NiRhAl [P3m1] by r2SCAN → volume of the conventional unit cell 38.23 Å³, number of formula units Z 1, volume per atom 12.74 Å³
Nb<sub>3</sub>Mn<sub>3</sub>Al<sub>2</sub> [R3m] by PET-OMat-S (machine-learned potential) → volume of the conventional unit cell (hexagonal axes) 355.5 Å³, number of atoms in the cell 24
Hf<sub>2</sub>WSe<sub>4</sub>Te<sub>2</sub> [P3m1] by rVV10 → volume of the conventional unit cell 233.3 Å³, number of atoms in the cell 9
Bi6GaO12 [R-3] by r2SCAN → volume of the conventional unit cell (hexagonal axes) 824.2 Å³, number of atoms in the cell 57
cesium hexabromoselenate(IV) [Fm-3m] by r2SCAN → volume of the conventional unit cell 1286 Å³, number of atoms in the cell 36, volume per atom 35.72 Å³
InGa3N4 [Pm] by PET-MAD-S 1.6 (machine-learned potential) → volume of the conventional unit cell 98.85 Å³, number of atoms in the cell 8
wurtz-stannite CZSiS by r2SCAN → volume of the conventional unit cell 286.4 Å³, number of formula units Z 2
zinc telluride [P6<sub>4</sub>22] by HSE06+D3 → volume of the conventional unit cell (Z = 3) 148.4 Å³
K<sub>2</sub>Tl<sub>8</sub>Se<sub>5</sub> [C2] by r2SCAN+rVV10 → volume of the conventional unit cell 933.3 Å³, number of formula units Z 2
Sr2Mn2ZnP2O2 [I4/mmm] by r2SCAN → volume of the conventional unit cell 303.1 Å³, number of atoms in the cell 18, volume per atom 16.84 Å³
MnNbSbO<sub>6</sub> [P312] by r2SCAN+U → volume of the conventional unit cell (9 atoms) 109.8 Å³
magnesium tetraboride [Pnma] by vdW-DF3-opt2 → volume of the conventional unit cell (20 atoms) 177.4 Å³